{"compound": "Sr4SiI4", "space_group": "C2/m", "method": "r2SCAN+rVV10", "total magnetic moment per formula unit [μB]": 0.00}
{"compound": "CuMg₂GaS₄", "space_group": "I4̄2m", "method": "r2SCANh", "total magnetic moment per formula unit [μB]": 0.00}
{"compound": "MgTa6O16", "space_group": "Pm", "method": "r2SCAN", "total magnetic moment per formula unit [μB]": 0.00}
{"compound": "Mg3Co2O7", "space_group": "P2/c", "method": "r2SCAN", "total magnetic moment per formula unit [μB]": 0.00}
{"compound": "V₂Pd₃Au₃", "space_group": "Fmmm", "method": "LDA+SOC", "remark": "another spin order may be lower", "total magnetic moment per formula unit [μB]": 5.15}
{"compound": "Fe₂AlSi₂", "space_group": "Pcca", "method": "r2SCAN", "total magnetic moment per formula unit [μB]": 0.00}
{"compound": "NiPd2O3", "space_group": "Pmna", "method": "r2SCAN+U", "total magnetic moment per formula unit [μB]": 0.00}
{"compound": "TiW3", "space_group": "Immm", "method": "r2SCAN", "total magnetic moment per formula unit [μB]": 0.00}
{"compound": "Sr₃TeSe₂", "space_group": "Immm", "method": "r2SCAN+rVV10", "total magnetic moment per formula unit [μB]": 0.00}
{"compound": "RbKNiF₅", "space_group": "Cmcm", "method": "PBE+U", "remark": "another spin order may be lower", "total magnetic moment per formula unit [μB]": 1.00}
{"compound": "Ti₃Cu₄Si₄", "space_group": "Immm", "method": "r2SCAN", "total magnetic moment per formula unit [μB]": 1.31}
{"compound": "orthorhombic gadolinium nickelate", "method": "r2SCAN", "total magnetic moment per formula unit [μB]": 8.0}
{"compound": "NpGeSi", "space_group": "Cc", "method": "r2SCAN", "total magnetic moment per formula unit [μB]": 0.00}
{"compound": "CsTi₃VO₉", "space_group": "Pmn2₁", "method": "PBE+U", "total magnetic moment per formula unit [μB]": 0.00}
{"compound": "SrZr₄Te₈", "space_group": "C2/m", "method": "PBEsol", "total magnetic moment per formula unit [μB]": 0.00}
{"compound": "LaPtZn", "space_group": "Pnma", "method": "r2SCAN", "total magnetic moment per formula unit [μB]": 0.00}
{"compound": "FeCo₄Ni₈", "space_group": "I4/m", "method": "r2SCAN", "total magnetic moment per formula unit [μB]": 16.1}
{"compound": "cesium hexafluoroantimonate", "space_group": "F4̄3m", "method": "HSE06", "total magnetic moment per formula unit [μB]": 0.00}
{"compound": "K₂RuBr₆", "space_group": "P2₁/c", "method": "r2SCAN", "remark": "the magnetic order is undecided", "total magnetic moment per formula unit [μB]": 2.00}
{"compound": "cotunnite-type strontium hydride", "method": "r2SCAN", "total magnetic moment per formula unit [μB]": 0.00}
{"compound": "Fe₄Co₃Pt", "space_group": "I4/mmm", "method": "BEEF-vdW", "remark": "another spin order may be lower", "total magnetic moment per formula unit [μB]": 16.38}
{"compound": "NaCoGe₂O₆", "space_group": "Cm", "method": "r2SCAN", "total magnetic moment per formula unit [μB]": 0.00}
{"compound": "Mg₂VO₃", "space_group": "Immm", "method": "r2SCAN+U", "total magnetic moment per formula unit [μB]": 0.00}
{"compound": "CsBiTe2", "space_group": "R-3m", "method": "r2SCAN+rVV10", "total magnetic moment per formula unit [μB]": 0.00}